Calculated properties

Ba3O5Sc2Se (P4/mmm, No. 123) | r²SCAN | volume of the unit cell 200.6 Å³ | number of formula units Z 1
RbMgP3O6 (R3) | MACE-MPA-0 (machine-learned potential) | volume of the conventional unit cell (hexagonal axes, 33 atoms) 566.6 Å³
HfSe2Te2Zr (P2/m, No. 10) | vdW-DF3-opt1 | conventional cell volume 163.9 Å³ | number of formula units Z 1
O11Sc2Si4 (C2/c, No. 15) | HSEsol | conventional cell volume (Z = 4) 751.4 Å³
Rb4PtO2 (R-3m) | r²SCAN+rVV10 | conventional cell volume (hexagonal axes, Z = 3) 502.5 Å³
L12 Ni3Pd | r²SCAN | cell volume 46.96 Å³ | number of atoms in the cell 4
AlGaPd2Sr2 (Ibam, No. 72) | r²SCAN | conventional cell volume 579.6 Å³ | number of formula units Z 4 | volume per atom 24.15 Å³
CuAu (C2/m) | PET-MAD-S 1.6 (machine-learned potential) | volume of the unit cell (Z = 6) 177.7 Å³
cubic PbHfO3 (Pm-3m) | r²SCAN (remark: doubtful) | volume of the conventional unit cell 69.87 Å³ | number of formula units Z 1
CoNiZn2 (P4/mmm, No. 123) | LDA | unit cell volume (Z = 1) 44.18 Å³
Co2Ni2Pt (I4/mmm, No. 139) | r²SCAN | cell volume V 117.8 Å³ | number of formula units Z 2
PdPtAgSn (F-43m) | r²SCAN | conventional cell volume 269.1 Å³ | number of formula units Z 4 | volume per atom 16.82 Å³